Simulation summary

With r²SCAN, we obtain for tetragonal Ti3CoPt2 (space group P4/mmm) a mean atoms-in-molecules (AIM) charge on Ti of 1.38 e, a mean atoms-in-molecules (AIM) charge on Co of -1.27 e and a mean atoms-in-molecules (AIM) charge on Pt of -1.44 e.

With r²SCAN, we obtain for Ca2MgGa7 (space group P-4m2) an average imaginary part of the interband relative permittivity (800–2500 nm) of 23.

Calculations on ZnTaO3F (space group P-1) (at 300 K) with r²SCAN yield a median group velocity of heat-carrying phonons along the direction of highest thermal conductivity of 2.0 km s⁻¹ and a median τ of heat-carrying phonons along the κ_max direction of 5.8 ps.

With SCAN, we obtain for Th3P4-type La3Se4 a unit cell dimension a of 9.093 Å. Experiment gives it a = 9.048 Å (Th3P4 type).

With HSE06, we obtain for cubic Ac4Cu3MnO12 (space group Im-3m) a calculated Eg of 0.00 eV.

Calculations on orthorhombic ZnInAlO4 (space group Cmcm) (at a temperature of 600 K) with r²SCAN yield a lattice thermal conductivity along the a axis of 6.8 W/m·K, a lattice thermal conductivity κl in the b direction of 7.4 W/m·K and a lattice part of the thermal conductivity along c of 9.3 W/m·K.

Calculations on the (001) facet of tetragonal Cs2Pb2O3 (space group I41/a) with r²SCAN yield a depth of the valence band maximum below the vacuum level in semilocal DFT of 3.43 eV and a semilocal electron affinity χ = E_vac − EC of 0.55 eV.

With SCAN, we obtain for orthorhombic Al2SSe2 (space group Immm) (remark: doubtful: it includes the strain energy of another functional's geometry) a formation energy from the elements of -0.91 eV/atom.

Calculations on the (100) facet of tetragonal ScMnSi (space group P4/nmm) (film 7.5 angstroms in thickness) with PBEsol yield a work function Φ of 3.94 eV.

With r²SCAN, we obtain for monoclinic PdSeS (space group C2/m) an imaginary part of the dielectric constant due to interband transitions at 0.5 eV of 0.35, an imaginary part of the dielectric constant due to interband transitions at 0.75 eV of 0.92, an imaginary part of the dielectric constant due to interband transitions at 1 eV of 7.3, an imaginary part of the dielectric constant due to interband transitions at 1.25 eV of 16, an imaginary part of the dielectric constant due to interband transitions at 1.5 eV of 18 and an imaginary part of the dielectric constant due to interband transitions at 2 eV of 16.

With r2SCAN with HSE06 band edges, we obtain for F on O's site in Sr2GaTaO6 (space group I4/m) (site 8h at 0.22 0.28 0) (remark: further charges may be stable) a photoluminescence linewidth at 300 K for recombination of a valence-band hole with the defect in charge state 0 of 0.73 eV.

Calculations on tetragonal Mn2Ni4GaAl (space group P4/mmm) with r²SCAN yield a magnetic polarization J of 1.17 T and a Fermi-level spin polarization of -10 %.

With r2SCAN+rVV10 shifted to the HSE06 gap, we obtain for orthorhombic LiInCl2 (space group Ima2) a refractive index n (λ → ∞) of 2.06, an optical dielectric constant of 4.26, a refractive index at a wavelength of 589 nm of 2.23, an optical anisotropy Δn in the long-wavelength limit of 0.232, a birefringence at 589 nm of 0.434 and an Abbe number of 6.2.

With r²SCAN, we obtain for rhombohedral ZrNi9Zn2 (space group R-3m) an average Bader volume of Zr of 13.3 Å³, an average Bader volume of Ni of 11.9 Å³ and an average Bader volume of Zn of 12.4 Å³.

Calculations on K3Mo2O7Br (space group P63/mmc) with r²SCAN yield an electron effective mass m* of 6.10 m₀.

Calculations on Ag12GaAl6 (space group R-3) with r²SCAN yield an imaginary part of the dielectric constant due to interband transitions at 3 eV of 9.1 and an imaginary part of the dielectric constant due to interband transitions at 5 eV of 4.1.